DFT results

| Crystal | Space group | Theory | θ_D from elastic constants [K] |
|---|---|---|---|
| PtGe2 | Pnnm | rev-vdW-DF2 | 274.9 |
| CrIr2Zn | P4/mmm | r²SCAN | 402.6 |
| ordered Na0.5Li0.5BeP | P-3m1 | r²SCAN | 626.4 |
| ordered MgSe0.75Te0.25 | Cm | PBEsol | 217.8 |
| Na2AgCl3 | Immm | PBEsol | 234.7 |
| Zn2PAt | I-42d | PBEsol | 202.7 |
| NbPtGe | Pnma | r²SCAN | 289.3 |
| Li2ZnCl2Br2 | Cmmm | PBEsol | 242.7 |
| HgInAlTe4 | I-4 | PBEsol | 160.2 |
| YTeF | P63mc | PBEsol+D3(BJ) | 232.4 |
| ScHfNi | Pnma | PBEsol | 271.4 |
| Fe3Co2 | C2/c | PBEsol | 642.3 |